DFT results

We ran HSE06 on CuAu-ordered silver indium selenide (P-4m2, no. 115) and found that its unit cell volume (4 atoms) is 112.8 Å³.
We ran BEEF-vdW on monoclinic As1 Nb2 Rb3 Se11 (Cc, no. 9) and found that its conventional cell volume is 2198 Å³ and its number of formula units Z is 4.